First-principles data

Within HSE06+D3, cubic (SF3)(BF4) (space group P23) is found to have a total spin moment per formula unit of 0.00 μB. Within r2SCAN, Al4Sn3Ta3S20 (space group P1) is found to have a total spin moment of 0.00 μB per formula unit.